Simulation summary

crystal; symmetry; case; theory; result
KLiS; P6_3/mmc; (10-10)-oriented surface; r²SCAN; γ_surf 0.58 J m⁻²
Cu5Au2Zn4; C2/m; -; r²SCAN; "unscreened intraband plasma energy 7.80 eV; minimum unscreened ħω_p over polarizations 7.41 eV; energy of the lowest-lying plasmon 10.43 eV; plasmonic figure of merit −ε′/ε″ at 633 nm 3.3; percentage of solar radiation absorbed by an opaque slab 19 %; T_lum (film thickness 10 nm) 47 %"
RbK2PtO2; Pnnm; -; r²SCAN; "modulus of the potassium nuclear quadrupole coupling e²Qq/h 5.09 MHz; highest nuclear quadrupole resonance frequency of potassium 2.55 MHz; O-site V_zz -8.70 ×10²¹ V/m²; asymmetry parameter η of the O EFG tensor 0.05; modulus of the oxygen nuclear quadrupole coupling e²Qq/h 5.39 MHz; highest nuclear quadrupole resonance frequency of oxygen 1.62 MHz"
Ag2ZnSnS4; I-42m; at 1.5 gigapascals; r²SCAN; V/N 22.4 Å^3/atom